r2SCAN gives YRh5 (P6/mmm) a computed band-gap energy of 0.00 eV. When YRh5 (P6/mmm) is measured, the band gap is 0 eV (a metal, no gap).